First-principles data

- CsRbCa2AsSb (P4mm): DFT-PBEsol unit cell volume (6 atoms) 227.0 Å³
- Ba122 (No. 139): DFT (r2SCAN) unit cell volume 215.3 Å³, number of formula units Z 2
- potassium permanganate (No. 88): DFT-PBE unit cell volume (24 atoms) 412.6 Å³
- LaSc3Si3 (No. 9): DFT (r2SCAN) unit cell volume 2964 Å³, number of formula units Z 20
- FeScO3 (No. 148): r2SCAN+U unit cell volume (hexagonal axes) 328.8 Å³, number of formula units Z 6
- Zn2SeTe (No. 31): MACE-MPA-0 (machine-learned potential) unit cell volume 212.9 Å³, number of formula units Z 2
- ScTiIn (No. 63): DFT (r2SCAN) unit cell volume 250.8 Å³, number of formula units Z 4
- BaGeAs2O8 (No. 12): vdW-DF-cx unit cell volume 335.3 Å³, number of atoms in the cell 24
- SrGe2 (P-3m1): r2SCANh unit cell volume (3 atoms) 75.81 Å³
- MgFeCu2 (No. 160): DFT (r2SCAN) unit cell volume (hexagonal axes, 36 atoms) 502.9 Å³
- Co2Ni (No. 140): PET-OMat-S (machine-learned potential) unit cell volume (Z = 4) 137.5 Å³
- Ag2HgSnSe4 (No. 31): DFT (r2SCAN) unit cell volume 451.3 Å³, number of atoms in the cell 16
- In3Al4P3As4 (No. 160): PET-OMAD-S+D3(BJ) (machine-learned potential) unit cell volume (hexagonal axes) 977.7 Å³, number of formula units Z 3, volume per atom 23.28 Å³
- Au4In3Sn (Pmm2): DFT (r2SCAN) unit cell volume 170.4 Å³, number of formula units Z 1
- Au2GaAsSe4 (No. 82): DFT-PBEsol unit cell volume (Z = 2) 407.6 Å³
- Rb3TeSe (No. 174): r2SCAN+rVV10 unit cell volume (Z = 2) 412.9 Å³
- CsAlSe2 (No. 40): hybrid DFT (HSE06) unit cell volume 632.1 Å³, number of atoms in the cell 16
- AlGa2PAs2 (No. 12): SevenNet-l3i5 (machine-learned potential) unit cell volume 221.2 Å³, number of atoms in the cell 12
- YRe2 (No. 194): DFT (r2SCAN) unit cell volume (Z = 4) 222.6 Å³, volume per atom 18.55 Å³
- nickel germanide (No. 198): DFT (r2SCAN) unit cell volume (8 atoms) 101.9 Å³, volume per atom 12.74 Å³
- AuAs (No. 63): BEEF-vdW unit cell volume (Z = 4) 183.8 Å³
- HfTa6Sn6 (P6/mmm): DFT (r2SCAN) unit cell volume 269.1 Å³, number of atoms in the cell 13
- PdBi2 (No. 225): r2SCAN+rVV10 unit cell volume 310.3 Å³, number of formula units Z 4
- AgMnInTe3 (No. 1): hybrid DFT (HSE06) unit cell volume 202.0 Å³, number of atoms in the cell 6